Computed values

| Formula | Space group | System | Method | Remark | Result |
|---|---|---|---|---|---|
| Ba4As2P | I-42d, #122 | - | HSE | - | theoretical E_g 0.00 eV |
| Sc2Mn5AlB2 | P4/mbm | - | r²SCAN | - | magnitude of the Al quadrupole coupling constant 3.15 MHz; highest ν_NQR(Al) 0.945 MHz; EFG tensor eigenvalue V_zz for B -0.46 ×10²¹ V/m²; boron electric field gradient (EFG) asymmetry parameter 0.12; magnitude of the B quadrupole coupling constant 0.453 MHz; highest ν_NQR(B) 0.227 MHz |
| AgAu5Ge | P4/mmm | - | r²SCAN | - | orbital-resolved DOS at E_F for Ag 4d (eV⁻¹ per Ag atom) 0.039; orbital-resolved DOS at E_F for Au 5d (eV⁻¹ per Au atom) 0.091; orbital-resolved DOS at E_F for Ge 4s (eV⁻¹ per Ge atom) 0.11; orbital-resolved DOS at E_F for Ge 4p (eV⁻¹ per Ge atom) 0.39 |
| GeRu2O5 | C2/c | - | r²SCAN | - | average volume per atom 10.4 Å^3/atom |
| SrNi(SeO4)2 | R-3, #148 | - | r2SCAN+U | - | bulk modulus 61 GPa |
| Pd4CuAu3 intermetallic | I4/mmm, #139 | - | r²SCAN | - | magnitude of the Cu quadrupole coupling constant 2.05 MHz; highest ν_NQR(Cu) 1.03 MHz |
| Cu2CdGeTe3Se | Cm, #8 | negative charge carriers (e⁻) | HSE06 with spin–orbit coupling | - | S (300 K, doping 1e+18 cm⁻³) -322 μV/K; S (300 K, doping 1e+19 cm⁻³) -148 μV/K; S (300 K, doping 1e+20 cm⁻³) -52 μV/K |
| calcium silver tantalum oxide (Ca2AgTaO6) | P21/m, #11 | negative charge carriers (e⁻) | HSE06 with spin–orbit coupling | - | peak τ-scaled power factor σS²/τ at room temperature under the constraint abs(S) ≥ 100 μV K⁻¹ 7.4 ×10¹⁰ W/(m K² s) |
| CaSe2O5 | Pbca | (011) surface, ending in half a plane of O over half a plane of O and Se, from the bulk band edges | HSE | - | E_vac − E_CBM 2.19 eV |
| La2NTeF | I-4m2, #119 | at 600 kelvin | r²SCAN | - | lattice thermal conductivity 1.9 W/m·K; phonon thermal conductivity of the isotopically pure crystal 1.9 W/m·K; lattice thermal conductivity at a crystallite size of 100 nm 1.7 W/m·K; thermal diffusivity α (lattice only) 1.1 mm²/s; volumetric specific heat at constant volume 1.76 MJ/(m³ K); C_v-weighted anharmonic phonon linewidth as % of frequency 5.3 |
| magnesium mercury selenide (MgHgSe2) | Cm, #8 | negative charge carriers (e⁻) | r2SCAN with spin–orbit coupling | - | maximum power factor per unit relaxation time (PF/τ) at room temperature 1.4 ×10¹⁰ W/(m K² s); maximum power factor per unit relaxation time (PF/τ) at 600 K 3.9 ×10¹⁰ W/(m K² s); maximum power factor per unit relaxation time (PF/τ) at 900 K 7.0 ×10¹⁰ W/(m K² s) |
| MnPtNi2N | P4/mmm | - | PBEsol+DMFT | - | maximum long-time d-shell magnetic moment in the paramagnetic phase 3.367 Bohr magnetons; maximum instantaneous local moment of a d shell 3.568 Bohr magnetons |
| Cu4Ag intermetallic | Pmmn, #59 | - | r²SCAN | - | orbital-resolved DOS at E_F for Cu 3d (eV⁻¹ per Cu atom) 0.094; orbital-resolved DOS at E_F for Ag 4d (eV⁻¹ per Ag atom) 0.040 |
| magnesium gallium telluride (MgGa2Te4) | R-3m, #166 | at 300 kelvin | r2SCAN+rVV10 | - | lattice thermal conductivity 4.7 W/m·K; phonon thermal conductivity of the isotopically pure crystal 4.8 W/m·K; lattice thermal conductivity at a crystallite size of 100 nm 3.0 W/m·K; thermal diffusivity α (lattice only) 3.7 mm²/s; volumetric specific heat at constant volume 1.29 MJ/(m³ K); C_v-weighted anharmonic phonon linewidth as % of frequency 1.6 |
| La4Bi2SbN2 | C2/m, #12 | - | r2SCAN+rVV10 | - | average volume per atom 28.8 Å^3/atom |
| NdCuOTe | P4/nmm | - | r2SCAN with spin–orbit coupling | - | intrinsic Seebeck coefficient along the a axis at 900 K 360 μV/K; intrinsic c-axis thermopower at 900 K -874 μV/K |
| KScO2 | R-3m | holes | HSE06 with spin–orbit coupling | - | S (900 K, doping 1e+18 cm⁻³) 852 μV/K; S (900 K, doping 1e+19 cm⁻³) 654 μV/K; S (900 K, doping 1e+20 cm⁻³) 456 μV/K; S (900 K, doping 1e+21 cm⁻³) 265 μV/K |
| Li2CdSiTe4 | I-4, #82 | - | r²SCAN | - | average volume per atom 31.1 Å^3/atom |
| Ca2Au2InGa3 intermetallic | Cm, #8 | - | r²SCAN | - | theoretical band-gap energy (incl. SOC) 0.00 eV |
| chromium rhenium carbide (Cr2ReC) | R-3m, #166 | spin-restricted | r²SCAN | - | bulk modulus 323 GPa |
| HfH2S | R3m | - | r²SCAN | - | vib. free energy (50 K) 124 meV/atom; vib. free energy (100 K) 123 meV/atom; vib. free energy (200 K) 116 meV/atom; vib. free energy (298 K) 103 meV/atom; vib. free energy (600 K) 39 meV/atom; vib. free energy (1000 K) -92 meV/atom |
| non-crystalline Ta-Al-O (cation ratio Ta:Al = 52:48) | - | - | r2SCAN+rVV10 | a learned potential made the glass | optical relative permittivity ε_opt 3.66; total static dielectric constant 13.0 |
| CaSeBr | C2/m | - | r2SCAN+rVV10 shifted to the HSE06 gap | - | theoretical onset–gap separation (E_onset − E_gap) 1.56 eV; energy at which direct absorption first reaches 10 per micrometre 4.19 eV; linear absorption coefficient (direct transitions, 589 nm) 0.72 per μm; photovoltaic efficiency limit of a 0.5 μm film from direct optical transitions 8.1 % |
| CaPtZn2Ge | Imm2 | - | r²SCAN | - | theoretical E_g 0.00 eV |